First-principles data

formula	space group	method	result
CaZn<sub>2</sub>Si<sub>2</sub>	I4/mmm	r2SCAN+D3(BJ)-ATM	conventional cell volume 176.2 Å³; number of formula units Z 2; volume per atom 17.62 Å³
Mo<sub>3</sub>Pt	P2/m	r²SCAN	unit-cell volume 62.09 Å³; number of atoms in the cell 4
Mg<sub>2</sub>PtSn	F-43m	PBE	conventional cell volume 302.1 Å³; number of formula units Z 4; volume per atom 18.88 Å³
Cu<sub>2</sub>CdSiTe<sub>3</sub>S	Cm	MACE-MPA-0+D3(BJ) (machine-learned potential)	cell volume V (Z = 2) 405.2 Å³
BaNiIn<sub>2</sub>	Cmcm	r²SCAN	cell volume 429.3 Å³; number of formula units Z 4
CsCl-type rhodium aluminide	-	PET-MAD-S 1.6 (machine-learned potential)	volume of the unit cell 26.48 Å³; number of formula units Z 1
ilmenite CdTiO3	R-3	r²SCAN	cell volume (hexagonal axes, 30 atoms) 354.5 Å³
metaboric acid	Cc	r²SCAN	volume of the conventional unit cell 112.8 Å³; number of formula units Z 4